Simulation summary

Task: estimate the DFT-r2SCAN result for scheelite ZrGeO4.
Answer: average linear CTE at 100 K 1.4 ppm/°C, average linear CTE at 200 K 3.5 ppm/°C, average linear CTE at 300 K 4.8 ppm/°C, average linear CTE at 400 K 5.6 ppm/°C, average linear CTE at 500 K 6.0 ppm/°C and average linear CTE at 700 K 6.4 ppm/°C

Task: estimate the DFT-r2SCAN result for YPdAu2 (Pmmn, no. 59).
Answer: average net Bader charge per Y atom 1.81 e, average net Bader charge per Pd atom -0.51 e and average net Bader charge per Au atom -0.65 e

Q: What does DFT-r2SCAN give for LaMgInGe2 (P3m1)?
A: The bulk modulus is 62 GPa.

Task: estimate the r²SCAN+rVV10 result for Ac6MnGe2S14 (P3).
Answer: energy above the convex hull 0.0 meV/atom, cohesive energy (E_coh) 5.33 eV/atom, volumetric mass density 5.73 g/cc and ΔH_f (incl. SOC) -1.945 eV/atom

Task: estimate the DFT-r2SCAN result for ThGa2 (I41/amd, no. 141) (remark: metallic, and in good metals electrons carry most of the heat).
Answer: Pugh ratio (K/G) 1.45, longitudinal sound velocity 4.60 km s⁻¹, S-wave velocity V_S 2.76 km s⁻¹, Debye velocity 3.05 km s⁻¹, Debye temp. 323 K and κ_min 0.71 W/(m·K)

Q: What does DFT-r2SCAN give for tin on the gallium site (Sn(Ga)) in Ga2O3 glass (mean over sites, Fermi level at the valence band's top, against grey Sn and α-Ga) (remark: the same calculation in HSE06 failed its lab check; a learned potential made the glass)?
A: The formation energy E^f[X^q] at q = +1 is -0.39 eV, the formation energy E^f[X^q] at q = 0 is 2.42 eV and the formation energy E^f[X^q] at q = -1 is 4.83 eV.

Q: What does DFT-PBEsol give for Sr4CdS5 (I4/mmm, no. 139)?
A: The CBM effective mass is 0.32 m_e.

Q: What does r²SCAN+rVV10 give for CaAl2Cl8 (I41/acd, no. 142)?
A: The average net Bader charge per Ca atom is 1.63 e, the average net Bader charge per Al atom is 2.46 e and the average net Bader charge per Cl atom is -0.82 e.